Calculated properties

At the GGA-PBEsol level, Bi₂Au₂K₃Cs (Pm, #6) shows a volume of the unit cell of 291.3 Å³ and a number of formula units Z of 1. According to SG4, Cu6Zn2N (P4/mmm) has a volume of the unit cell of 105.8 Å³ and a number of atoms in the cell of 9. At the r²SCAN level, Ba2Mn2Co4Ni4Be3Si3As4 (I4/mmm) shows a volume of the unit cell (44 atoms) of 643.7 Å³. According to TM, ZrMo3CN3 (Amm2) has a volume of the unit cell (Z = 2) of 170.2 Å³. At the HSE level, Al₂In₄P₅As (P3m1, #156) shows a volume of the unit cell of 291.2 Å³ and a number of atoms in the cell of 12. According to PET-OMat-S (machine-learned potential), Hf2FeCoAl8 (I4/mmm) has a volume of the unit cell (24 atoms) of 369.4 Å³ and a volume per atom of 15.39 Å³. At the r²SCAN level, RuTi₂Si (I4/mcm, #140) shows a volume of the unit cell (Z = 8) of 485.4 Å³. At the r²SCAN level, GaIn₄AsSb₄ (Imm2, #44) shows a volume of the unit cell of 650.9 Å³ and a number of formula units Z of 2.